Simulation summary

Ca(SH)Br (space group P63mc) | r2SCAN+rVV10 | unit cell volume: 194.9 Å³ | number of atoms in the cell: 8 | volume per atom: 24.36 Å³
ZrMnP (space group Pnma, No. 62) | DFT-PBEsol | unit cell volume: 169.6 Å³ | number of atoms in the cell: 12
BaSrSi (space group F-43m, No. 216) | DFT (LDA) | unit cell volume (Z = 4): 445.9 Å³ | volume per atom: 37.16 Å³
CoO2 (space group Cmcm) | r2SCAN+U | unit cell volume: 251.5 Å³ | number of atoms in the cell: 24 | volume per atom: 10.48 Å³
La₂SnSe₄ (space group I-42d, No. 122) | r2SCAN+rVV10 | unit cell volume: 745.4 Å³ | number of atoms in the cell: 28
Cu₄Ni₂Sn₃Sb₃ (space group R32, No. 155) | DFT-r2SCAN | unit cell volume (hexagonal axes): 654.9 Å³ | number of formula units Z: 3
copper germanate (space group P2/m, No. 10) | r2SCAN+U+rVV10 | unit cell volume: 251.8 Å³ | number of formula units Z: 4
BaCd₂Sb₂ (space group P-3m1, No. 164) | MACE-MPA-0 (machine-learned potential) | unit cell volume: 166.1 Å³ | number of formula units Z: 1 | volume per atom: 33.21 Å³